{"compound": "LiYbMn2P2", "space_group": "P-3m1", "method": "PET-OMat-S (machine-learned potential)", "remark": "not the ground state", "unit-cell volume (Z = 1) [Å³]": 82.70}
{"compound": "GaB5N5As", "space_group": "P1", "method": "GFN1-xTB (tight binding)", "unit cell volume (Z = 1) [Å³]": 147.9}
{"compound": "Ni8Zn", "space_group": "I4/mmm", "method": "PET-OMat-S (machine-learned potential)", "conventional cell volume [Å³]": 198.2, "number of atoms in the cell": 18}
{"compound": "Ti6ZnBi2", "space_group": "P-62m", "method": "SevenNet-0 (machine-learned potential)", "unit cell volume (9 atoms) [Å³]": 170.6}
{"compound": "NaLuPt6Au2B2", "space_group": "P6/mmm", "method": "r2SCAN meta-GGA", "unit cell volume [Å³]": 197.2, "number of formula units Z": 1}
{"compound": "Ga2AlSb3", "space_group": "Imm2", "method": "DFT (PBEsol)", "conventional cell volume [Å³]": 345.8, "number of formula units Z": 2, "volume per atom [Å³]": 28.82}
{"compound": "Pb2SnZr3O9", "space_group": "P-3m1", "method": "r2SCAN meta-GGA", "conventional cell volume (Z = 1) [Å³]": 217.4}
{"compound": "HfSi2O6", "space_group": "C2", "method": "SCAN", "volume of the conventional unit cell [Å³]": 270.6, "number of formula units Z": 2}
{"compound": "WAl2", "space_group": "Cmmm", "method": "DFT (PBE)", "cell volume V (Z = 4) [Å³]": 184.7, "volume per atom [Å³]": 15.40}
{"compound": "MgCdTe2", "space_group": "I-42d", "method": "DFT (PBEsol)", "volume of the unit cell [Å³]": 540.0, "number of formula units Z": 4}
{"compound": "FePt6Cu", "space_group": "P4/mmm", "method": "r2SCAN meta-GGA", "unit cell volume (Z = 1) [Å³]": 116.3}
{"compound": "Sr4Bi2O", "space_group": "I4mm", "method": "DFT (PBEsol)", "volume of the conventional unit cell (Z = 2) [Å³]": 432.8}
{"compound": "LaRuFeP2", "space_group": "I-4m2", "method": "MACE-MPA-0 (machine-learned potential)", "unit cell volume (10 atoms) [Å³]": 167.5}
{"compound": "ilmenite NaBiO3", "method": "DFT (PBEsol)", "unit cell volume (hexagonal axes) [Å³]": 434.8, "number of atoms in the cell": 30}
{"compound": "Mn2FePd5", "space_group": "I4/mmm", "method": "r2SCAN meta-GGA", "unit-cell volume [Å³]": 233.6, "number of formula units Z": 2, "volume per atom [Å³]": 14.60}
{"compound": "half-Heusler NbRuSb", "method": "HSE06 hybrid DFT", "unit cell volume (12 atoms) [Å³]": 229.8}